Calculated properties

Within r²SCAN, Rh4CaAs3 (P4/mmm) (remark: metallic, and in good metals electrons carry most of the heat) is found to have a Pugh ratio (K/G) of 2.20, a compressional wave velocity of 5.06 km s⁻¹, a transverse sound velocity of 2.69 km s⁻¹, an average sound speed v_avg of 3.01 km s⁻¹, a Debye temperature (ΘD) of 349 K and a lower limit of lattice thermal conductivity of 0.88 W/mK. Within r²SCAN, Fe2LaGeSi (I4mm) (remark: metallic, and in good metals electrons carry most of the heat) is found to have a Pugh ratio (K/G) of 1.80, a compressional wave velocity of 5.27 km s⁻¹, a transverse sound velocity of 2.98 km s⁻¹, an average sound speed v_avg of 3.32 km s⁻¹, a Debye temperature (ΘD) of 379 K and a lower limit of lattice thermal conductivity of 0.92 W/mK. Within r²SCAN, AlP3 (R-3m) (remark: metallic, and in good metals electrons carry most of the heat) is found to have a Pugh ratio (K/G) of 1.80, a compressional wave velocity of 6.68 km s⁻¹, a transverse sound velocity of 3.78 km s⁻¹, an average sound speed v_avg of 4.20 km s⁻¹, a Debye temperature (ΘD) of 485 K and a lower limit of lattice thermal conductivity of 1.2 W/mK. Within r²SCAN+rVV10, Mg2Al2Se3S2 (P-3m1) is found to have a Pugh ratio (K/G) of 1.75, a compressional wave velocity of 4.63 km s⁻¹, a transverse sound velocity of 2.64 km s⁻¹, an average sound speed v_avg of 2.93 km s⁻¹, a Debye temperature (ΘD) of 312 K and a lower limit of lattice thermal conductivity of 0.70 W/mK. GaAuS2 (Cc) was studied in r²SCAN, where its Pugh ratio (K/G) equals 1.72, its compressional wave velocity equals 3.00 km s⁻¹, its transverse sound velocity equals 1.72 km s⁻¹, its average sound speed v_avg equals 1.91 km s⁻¹, its Debye temperature (ΘD) equals 203 K and its lower limit of lattice thermal conductivity equals 0.46 W/mK. C14H34N4O4 (P-1) was studied in r²SCAN+rVV10, where its Pugh ratio (K/G) equals 2.55, its compressional wave velocity equals 4.63 km s⁻¹, its transverse sound velocity equals 2.35 km s⁻¹, its average sound speed v_avg equals 2.63 km s⁻¹, its Debye temperature (ΘD) equals 400 K and its lower limit of lattice thermal conductivity equals 1.4 W/mK. Within r²SCAN, SnAlAu4Cu2 (R-3m) (remark: metallic, and in good metals electrons carry most of the heat) is found to have a Pugh ratio (K/G) of 8.66, a compressional wave velocity of 3.15 km s⁻¹, a transverse sound velocity of 1.00 km s⁻¹, an average sound speed v_avg of 1.14 km s⁻¹, a Debye temperature (ΘD) of 133 K and a lower limit of lattice thermal conductivity of 0.44 W/mK. La2Cu3GaAl4 (P-4m2) was studied in r²SCAN (remark: metallic, and in good metals electrons carry most of the heat), where its Pugh ratio (K/G) equals 1.80, its compressional wave velocity equals 5.21 km s⁻¹, its transverse sound velocity equals 2.94 km s⁻¹, its average sound speed v_avg equals 3.27 km s⁻¹, its Debye temperature (ΘD) equals 365 K and its lower limit of lattice thermal conductivity equals 0.87 W/mK. C16H16N2O4 (P-1) was studied in r²SCAN+rVV10, where its Pugh ratio (K/G) equals 2.58, its compressional wave velocity equals 3.89 km s⁻¹, its transverse sound velocity equals 1.97 km s⁻¹, its average sound speed v_avg equals 2.21 km s⁻¹, its Debye temperature (ΘD) equals 320 K and its lower limit of lattice thermal conductivity equals 1.0 W/mK. NbMnFeGe (F-43m) was studied in r²SCAN (remark: metallic, and in good metals electrons carry most of the heat), where its Pugh ratio (K/G) equals 1.99, its compressional wave velocity equals 5.39 km s⁻¹, its transverse sound velocity equals 2.96 km s⁻¹, its average sound speed v_avg equals 3.30 km s⁻¹, its Debye temperature (ΘD) equals 411 K and its lower limit of lattice thermal conductivity equals 1.1 W/mK. AgErTe2 (P-421m) was studied in r²SCAN+rVV10, where its Pugh ratio (K/G) equals 2.03, its compressional wave velocity equals 3.27 km s⁻¹, its transverse sound velocity equals 1.78 km s⁻¹, its average sound speed v_avg equals 1.99 km s⁻¹, its Debye temperature (ΘD) equals 194 K and its lower limit of lattice thermal conductivity equals 0.41 W/mK. VScLa2O6 (P21/c) was studied in r²SCAN+U, where its Pugh ratio (K/G) equals 2.07, its compressional wave velocity equals 6.77 km s⁻¹, its transverse sound velocity equals 3.67 km s⁻¹, its average sound speed v_avg equals 4.09 km s⁻¹, its Debye temperature (ΘD) equals 522 K and its lower limit of lattice thermal conductivity equals 1.4 W/mK.